Computed values

tetragonal NbV5Sb2 (No. 115) was studied in DFT (r2SCAN), where its unscreened free-electron (Drude) plasma energy equals 1.90 eV, its energy of the lowest plasmon mode equals 20.21 eV, its LSPR quality factor −ε′/ε″ (λ = 633 nm) equals 0.06, its solar-weighted absorptance of an optically thick sample equals 38 %, its VLT (10 nm film) equals 15 % and its bandwidth of hyperbolic dispersion equals 0.00 eV. Within DFT (r2SCAN), Pd7ZnBi2As2 (C2/m) is found to have an unscreened free-electron (Drude) plasma energy of 4.28 eV, a smallest principal Drude plasma energy ħω_p of 2.58 eV, a LSPR quality factor −ε′/ε″ (λ = 633 nm) of 0.66, a solar-weighted absorptance of an optically thick sample of 32 %, a VLT (10 nm film) of 23 % and a bandwidth of hyperbolic dispersion of 0.00 eV. cubic ordered NiGa0.5Al0.5 (No. 225) was studied in DFT (r2SCAN), where its unscreened free-electron (Drude) plasma energy equals 7.34 eV, its energy of the lowest plasmon mode equals 18.23 eV, its solar-weighted absorptance of an optically thick sample equals 38 %, its VLT (10 nm film) equals 46 % and its mean interband ε″ (800–2500 nm) equals 2.3. Within DFT (r2SCAN), hexagonal YScPd4Ga2 (No. 187) is found to have an unscreened free-electron (Drude) plasma energy of 4.94 eV, a smallest principal Drude plasma energy ħω_p of 3.58 eV, an energy of the lowest plasmon mode of 12.28 eV, a LSPR quality factor −ε′/ε″ (λ = 633 nm) of 0.36, a solar-weighted absorptance of an optically thick sample of 39 % and a VLT (10 nm film) of 45 %. Within DFT (r2SCAN), tetragonal Sr2Pd3ZnSb4 (No. 115) is found to have an unscreened free-electron (Drude) plasma energy of 3.69 eV, a smallest principal Drude plasma energy ħω_p of 2.51 eV, an energy of the lowest plasmon mode of 13.11 eV, a solar-weighted absorptance of an optically thick sample of 47 %, a VLT (10 nm film) of 48 % and a bandwidth of hyperbolic dispersion of 0.00 eV. Mg6IrAg2 (P-3m1) was studied in DFT (r2SCAN), where its unscreened free-electron (Drude) plasma energy equals 6.20 eV, its smallest principal Drude plasma energy ħω_p equals 6.01 eV, its energy of the lowest plasmon mode equals 10.92 eV, its LSPR quality factor −ε′/ε″ (λ = 633 nm) equals 0.91, its solar-weighted absorptance of an optically thick sample equals 26 % and its VLT (10 nm film) equals 24 %. Within DFT (r2SCAN), orthorhombic Y3RhZn (No. 69) is found to have an unscreened free-electron (Drude) plasma energy of 2.44 eV, a smallest principal Drude plasma energy ħω_p of 2.11 eV, an energy of the lowest plasmon mode of 12.26 eV, a LSPR quality factor −ε′/ε″ (λ = 633 nm) of 0.28, a solar-weighted absorptance of an optically thick sample of 43 % and a VLT (10 nm film) of 32 %. Within DFT (r2SCAN), Hf2PdPt (Pmn21) is found to have an unscreened free-electron (Drude) plasma energy of 3.02 eV, an energy of the lowest plasmon mode of 14.77 eV, a solar-weighted absorptance of an optically thick sample of 47 %, a VLT (10 nm film) of 27 %, a bandwidth of hyperbolic dispersion of 0.00 eV and a mean interband ε″ (800–2500 nm) of 32. Within DFT (r2SCAN), cubic YAg3Pd4O12 (No. 204) is found to have an unscreened free-electron (Drude) plasma energy of 3.14 eV, a solar-weighted absorptance of an optically thick sample of 56 %, a VLT (10 nm film) of 32 % and a mean interband ε″ (800–2500 nm) of 8.5. tetragonal Ac2Au3Al4Sn (No. 115) was studied in DFT (r2SCAN), where its unscreened free-electron (Drude) plasma energy equals 4.43 eV, its smallest principal Drude plasma energy ħω_p equals 2.84 eV, its energy of the lowest plasmon mode equals 12.84 eV, its solar-weighted absorptance of an optically thick sample equals 42 %, its VLT (10 nm film) equals 24 % and its bandwidth of hyperbolic dispersion equals 0.00 eV. Within DFT (r2SCAN), Ni2NbSn (Fm-3m) is found to have an unscreened free-electron (Drude) plasma energy of 4.42 eV, an energy of the lowest plasmon mode of 16.24 eV, a solar-weighted absorptance of an optically thick sample of 50 %, a VLT (10 nm film) of 24 % and a mean interband ε″ (800–2500 nm) of 20. hexagonal VRuRh (No. 194) was studied in DFT (r2SCAN), where its unscreened free-electron (Drude) plasma energy equals 4.19 eV, its smallest principal Drude plasma energy ħω_p equals 3.91 eV, its energy of the lowest plasmon mode equals 10.30 eV, its solar-weighted absorptance of an optically thick sample equals 33 %, its VLT (10 nm film) equals 6 % and its bandwidth of hyperbolic dispersion equals 0.00 eV.